DFT results

Calculations on potassium thioantimonate [Cmc2_1, no. 36] with BEEF-vdW yield a theoretical band gap of 2.20 eV.

With Boltzmann equation in PET-MAD, on a structure that the potential relaxed and DFT didn't, we obtain for AgCdZnInS4 [I-4] (temperature: 300) a MLIP-BTE ⟨κ_lat⟩ at room temperature of 1.68 W/m-K, a MLIP-BTE lattice thermal conductivity κ_L in the best-conducting direction at room temperature of 1.80 W/m-K, a lattice thermal conductivity along the least conductive direction at room temperature (BTE, machine-learned potential) of 1.45 W/m-K, a κ_ph anisotropy ratio (max/min, 300 K, MLFF + BTE) of 1.24, an average isotopically pure lattice thermal conductivity at room temperature (BTE, machine-learning potential) of 1.69 W/m-K and an average phonon linewidth-to-frequency ratio at room temperature from the Boltzmann transport equation with a machine-learned interatomic potential of 2.41 %.

Calculations on B2BaO6V [R-3, no. 148] with r²SCAN+U (remark: the magnetic order is undecided) yield a magnetization M of 0.10 μB/atom.

With r²SCAN+rVV10, we obtain for EuI6Pb2 [R-3m, no. 166] an energy above the convex hull of 4 meV/atom, a cohesive energy per atom of 3.03 eV atom⁻¹, a mass per unit volume of 5.73 g/cm^3 and a DFT+SOC formation energy of -1.038 eV atom⁻¹.

Calculations on CdCu2S2SiTe2 [Fmm2, no. 42] (T/K = 300) with r2SCAN meta-GGA yield a lattice thermal conductivity along the a axis within a single 100 nm grain of 1.6 W/m-K, a lattice thermal conductivity along the b axis within a single 100 nm grain of 1.4 W/m-K and a κ_L along c in a single 100 nm grain of 1.0 W/m-K.

Calculations on MnZr8 [I4/mmm, no. 139] with r²SCAN with spin–orbit coupling yield an anisotropy constant K of -0.078 MJ/m³, a magneto-crystalline anisotropy energy E_MCA of -0.099 meV per magnetic atom and a spin magnetisation of 0.21 T.

Calculations on Ba2Ca8Mg [P4/mmm] with r2SCAN meta-GGA yield a mean atomic volume of 46.7 Å³/atom.

With r2SCAN meta-GGA, we obtain for Ag3Zn2 [Immm, no. 71] a color coordinate L* of 90, a color coordinate a* of 2, a yellowness (b*) of 9 and a C* (CIELAB color) of 9.

With r²SCAN+rVV10, we obtain for AsHf4Te5 [C2/m, no. 12] an occupation n_5d per Hf atom of 3.0, a Hf 5d-band center vs. E_F (occupied states) of -3.22 eV, an occupation n_4s per As atom of 1.4, an As 4s-band center vs. E_F (occupied states) of -12.53 eV, an occupation n_4p per As atom of 3.8 and an As 4p-band center vs. E_F (occupied states) of -4.65 eV.

Calculations on the Mn_Sc defect in S4Sc2Sr [Pnma, no. 62] (Wyckoff position 4c at (0.08, 0.25, 0.9), growth conditions giving the defect its lowest formation energy) with r²SCAN with HSE06 band edges yield a formation energy in the -1 charge state with the Fermi level at the valence band maximum of 1.46 eV.

With r2SCAN meta-GGA, we obtain for RaGd2PdO5 [P4/mbm] a minimum palladium–oxygen bond distance d_min of 2.01 angstrom, a minimum gadolinium–oxygen bond distance d_min of 2.27 angstrom and a minimum radium–oxygen bond distance d_min of 2.96 angstrom.

Calculations on Sc3Se4 [C2/m, no. 12] with r2SCAN meta-GGA yield an incompressibility of 58 GPa.